Within r²SCAN+rVV10 with HSE06 band edges, a PdSe2/WTeS van der Waals heterostructure is found to have an electron barrier from the lower sheet into the upper of 0.655 eV.
a WSTe/MoSTe van der Waals heterostructure was studied in r²SCAN+rVV10 with HSE06 band edges, where its electron barrier from the lower sheet into the upper equals 0.275 eV.